crystal, space group, functional, remark, result
InGaAsSb, P3m1, GGA-PBEsol, -, volume of the conventional unit cell 113.6 Å³; number of formula units Z 1
AlSbSe, P21/m, HSE06+D3, -, volume of the conventional unit cell (Z = 2) 179.8 Å³
KVMo2O8, C2/c, r2SCAN+U, -, volume of the conventional unit cell 795.8 Å³; number of atoms in the cell 48
Ta3VO8, P2/m, r²SCAN, doubtful, volume of the conventional unit cell 139.3 Å³; number of formula units Z 1; volume per atom 11.61 Å³
B3As2P, Imm2, r²SCAN, -, volume of the conventional unit cell 155.8 Å³; number of formula units Z 2; volume per atom 12.98 Å³
YHS2, Pmn21, optB88-vdW, -, volume of the conventional unit cell (Z = 2) 171.5 Å³; volume per atom 21.44 Å³
LuScTl2Se4, P2/m, GGA-PBEsol, -, volume of the conventional unit cell (8 atoms) 207.3 Å³
C7H6ClNO5, P-1, r2SCAN+rVV10, -, volume of the conventional unit cell (40 atoms) 408.4 Å³
RhSb, Pnma, r²SCAN, -, volume of the conventional unit cell (Z = 4) 149.0 Å³; volume per atom 18.63 Å³
BaFe2PAs, Fmm2, GGA-PBEsol, -, volume of the conventional unit cell 359.4 Å³; number of formula units Z 4
Cs4Au2AsSb, Amm2, r²SCAN, -, volume of the conventional unit cell 637.3 Å³; number of formula units Z 2
Pd2SiGe, Pmc21, GGA-PBEsol, -, volume of the conventional unit cell 121.5 Å³; number of atoms in the cell 8
GaAlAs2, C2, GGA-PBE, -, volume of the conventional unit cell 567.6 Å³; number of formula units Z 6
Gd3NbO7, Cmcm, r²SCAN, -, volume of the conventional unit cell (Z = 4) 600.6 Å³
Rb2TeCl4Br2, I4/mmm, GGA-PBEsol, -, volume of the conventional unit cell 560.8 Å³; number of formula units Z 2
InGaAl4Sb4P2, Cm, HSE, -, volume of the conventional unit cell (Z = 2) 646.8 Å³
InSiTe3, P-31m, r2SCAN+rVV10, -, volume of the conventional unit cell (Z = 2) 312.8 Å³
VCo2Ga3, P4/mmm, PET-OMat-S (machine-learned potential), -, volume of the conventional unit cell (Z = 1) 76.34 Å³
C6H16CoN10O8, P-1, rVV10, -, volume of the conventional unit cell 352.1 Å³; number of atoms in the cell 41
cotunnite-type plumbous bromide, Pnma, BEEF-vdW, -, volume of the conventional unit cell (Z = 4) 484.3 Å³; volume per atom 40.36 Å³
MoW3S4Se4, Pm, r2SCAN+D3(BJ), -, volume of the conventional unit cell 231.2 Å³; number of formula units Z 1
CsTl2I3, P-3m1, WC, -, volume of the conventional unit cell (6 atoms) 270.7 Å³; volume per atom 45.12 Å³
ScAlIn2O6, Cm, SCAN, -, volume of the conventional unit cell 236.2 Å³; number of atoms in the cell 20; volume per atom 11.81 Å³
HfTaGa, Ima2, LDA, -, volume of the conventional unit cell (12 atoms) 206.5 Å³
Ba2CrO4, Pnma, r²SCAN, -, volume of the conventional unit cell (28 atoms) 473.5 Å³
In2W6N9, P-62m, r²SCAN, -, volume of the conventional unit cell 237.5 Å³; number of atoms in the cell 17
Pd7Cu, Fm-3m, PET-OMat-S (machine-learned potential), -, volume of the conventional unit cell 477.4 Å³; number of formula units Z 4
CuNi2Ag3Al2, Pmm2, MACE-MPA-0 (machine-learned potential), -, volume of the conventional unit cell (Z = 1) 115.7 Å³
Mg2Zn2TeSe3, Fmm2, SevenNet-0 (machine-learned potential), -, volume of the conventional unit cell (32 atoms) 854.9 Å³
titanium orthosilicate, P2, r²SCAN, -, volume of the conventional unit cell (Z = 3) 277.3 Å³; volume per atom 15.41 Å³
Ca3Pd2, Immm, PET-OMAD-S (machine-learned potential), -, volume of the conventional unit cell (Z = 2) 245.9 Å³
scheelite-type hafnium germanate, -, HSE, -, volume of the conventional unit cell (Z = 4) 247.4 Å³